* strontium yttrium iron oxide (Sr₂YFeO₆) (space group No. 225): MACE-MPA-0 (machine-learned potential) (remark: not the ground state) Hill shear modulus 55.46 GPa, E_Hill 143.5 GPa, elastic constant C11 205.3 GPa, elastic constant C12 71.18 GPa, elastic constant C44 48.83 GPa, νH 0.294
* Co3 Ge1 Ir1 Si3 (space group No. 146): PET-OMat-S (machine-learned potential) Hill shear modulus 83.88 GPa, E_Hill 220.9 GPa, elastic constant C11 309.4 GPa, elastic constant C12 146.7 GPa, elastic constant C13 137.0 GPa, elastic constant C33 352.4 GPa